Computed values

formula, functional, remark, result
"ZnTe–Hg₀.₅Cd₀.₂₅Mg₀.₂₅Se heterointerface, (001) orientation, at the in-plane lattice constant of GaSb", HSE06+SOC, -, CBO (Hg₀.₅Cd₀.₂₅Mg₀.₂₅Se relative to ZnTe) -1.589 eV; VBO (ZnTe relative to Hg₀.₅Cd₀.₂₅Mg₀.₂₅Se) 0.589 eV; theoretical energy gap of ZnTe 1.959 eV; theoretical energy gap of Hg₀.₅Cd₀.₂₅Mg₀.₂₅Se 0.959 eV
"In₀.₇₅Al₀.₂₅As₀.₅P₀.₅–Al₀.₂₅In₀.₇₅As heterointerface, (001) orientation, at the in-plane lattice constant of InP", HSE06+SOC, -, CBO (Al0.25In0.75As relative to In0.75Al0.25As0.5P0.5) -0.223 eV; VBO (In0.75Al0.25As0.5P0.5 relative to Al0.25In0.75As) -0.276 eV; theoretical energy gap of In₀.₇₅Al₀.₂₅As₀.₅P₀.₅ 1.38 eV; theoretical energy gap of Al0.25In0.75As 0.878 eV
"AlP0.75As0.25–Al0.6875In0.3125P heterointerface, (001) orientation, at the in-plane lattice constant of Al0.6875In0.3125P", HSE06+SOC, -, CBO (Al0.6875In0.3125P relative to AlP0.75As0.25) 0.209 eV; VBO (AlP0.75As0.25 relative to Al0.6875In0.3125P) 0.006 eV; theoretical energy gap of AlP0.75As0.25 1.971 eV; theoretical energy gap of Al0.6875In0.3125P 2.186 eV
"Al₀.₉₃₇₅In₀.₀₆₂₅As–Al₀.₈₁₂₅In₀.₁₈₇₅P heterointerface, (001) orientation, at the in-plane lattice constant of GaAs", HSE06+SOC, -, CBO (Al0.8125In0.1875P relative to Al0.9375In0.0625As) -0.264 eV; VBO (Al0.9375In0.0625As relative to Al0.8125In0.1875P) 0.379 eV; theoretical energy gap of Al0.9375In0.0625As 1.92 eV; theoretical energy gap of Al0.8125In0.1875P 2.04 eV
"Ge₀.₉₆₈₇₅Si₀.₀₃₁₂₅–AlAs heterointerface, (110) orientation, at the in-plane lattice constant of Ge", HSE06+SOC, this method failed a lab check: barrier for electrons, CBO (AlAs relative to Ge0.96875Si0.03125) -0.003 eV
"Ga₀.₆₂₅In₀.₃₇₅As–GaSb₀.₆₈₇₅As₀.₃₁₂₅ heterointerface, (001) orientation, at the in-plane lattice constant of InP", HSE06+SOC, -, CBO (GaSb0.6875As0.3125 relative to Ga0.625In0.375As) 0.562 eV; VBO (Ga0.625In0.375As relative to GaSb0.6875As0.3125) -0.512 eV; theoretical energy gap of Ga0.625In0.375As 0.602 eV; theoretical energy gap of GaSb0.6875As0.3125 0.652 eV
In0.5Ga0.5As0.9375P0.0625/In0.625Al0.375As0.25P0.75 on InP(001), HSE06+SOC, -, CBO (In₀.₆₂₅Al₀.₃₇₅As₀.₂₅P₀.₇₅ relative to In₀.₅Ga₀.₅As₀.₉₃₇₅P₀.₀₆₂₅) 0.632 eV; VBO (In₀.₅Ga₀.₅As₀.₉₃₇₅P₀.₀₆₂₅ relative to In₀.₆₂₅Al₀.₃₇₅As₀.₂₅P₀.₇₅) 0.402 eV; theoretical energy gap of In₀.₅Ga₀.₅As₀.₉₃₇₅P₀.₀₆₂₅ 0.698 eV; theoretical energy gap of In₀.₆₂₅Al₀.₃₇₅As₀.₂₅P₀.₇₅ 1.73 eV
Zn0.375Cd0.625Se/Zn0.125Cd0.1875Mg0.6875Se on InP(001), HSE06+SOC, -, CBO (Zn₀.₁₂₅Cd₀.₁₈₇₅Mg₀.₆₈₇₅Se relative to Zn₀.₃₇₅Cd₀.₆₂₅Se) 0.681 eV; VBO (Zn₀.₃₇₅Cd₀.₆₂₅Se relative to Zn₀.₁₂₅Cd₀.₁₈₇₅Mg₀.₆₈₇₅Se) 0.555 eV; theoretical energy gap of Zn₀.₃₇₅Cd₀.₆₂₅Se 1.62 eV; theoretical energy gap of Zn₀.₁₂₅Cd₀.₁₈₇₅Mg₀.₆₈₇₅Se 2.85 eV
Zn0.9375Cd0.0625Te/Hg0.25Mg0.75Se on ZnSe0.0625Te0.9375(001), HSE06+SOC, -, CBO (Hg₀.₂₅Mg₀.₇₅Se relative to Zn₀.₉₃₇₅Cd₀.₀₆₂₅Te) -0.961 eV; VBO (Zn₀.₉₃₇₅Cd₀.₀₆₂₅Te relative to Hg₀.₂₅Mg₀.₇₅Se) 1.180 eV; theoretical energy gap of Zn₀.₉₃₇₅Cd₀.₀₆₂₅Te 1.919 eV; theoretical energy gap of Hg₀.₂₅Mg₀.₇₅Se 2.138 eV
"GaAs–Al₀.₄₃₇₅Ga₀.₅₆₂₅As₀.₁₈₇₅P₀.₈₁₂₅ heterointerface, (001) orientation, at the in-plane lattice constant of GaAs", HSE06+SOC, -, CBO (Al₀.₄₃₇₅Ga₀.₅₆₂₅As₀.₁₈₇₅P₀.₈₁₂₅ relative to GaAs) 0.0145 eV; VBO (GaAs relative to Al₀.₄₃₇₅Ga₀.₅₆₂₅As₀.₁₈₇₅P₀.₈₁₂₅) 0.486 eV; theoretical energy gap of GaAs 1.30 eV; theoretical energy gap of Al₀.₄₃₇₅Ga₀.₅₆₂₅As₀.₁₈₇₅P₀.₈₁₂₅ 1.80 eV
"Mg₀.₃₇₅Zn₀.₆₂₅S–MgS heterointerface, (110) orientation, at the in-plane lattice constant of GaAs", HSE06+SOC, -, CBO (MgS relative to Mg0.375Zn0.625S) 0.531 eV; VBO (Mg0.375Zn0.625S relative to MgS) 0.732 eV; theoretical energy gap of Mg0.375Zn0.625S 3.269 eV; theoretical energy gap of MgS 4.532 eV
"Ga0.25In0.75As–Ga0.6875Al0.3125Sb heterointerface, (001) orientation, at the in-plane lattice constant of Ga0.25In0.75As", HSE06+SOC, -, CBO (Ga0.6875Al0.3125Sb relative to Ga0.25In0.75As) 1.16 eV; VBO (Ga0.25In0.75As relative to Ga0.6875Al0.3125Sb) -0.630 eV; theoretical energy gap of Ga0.25In0.75As 0.423 eV; theoretical energy gap of Ga0.6875Al0.3125Sb 0.955 eV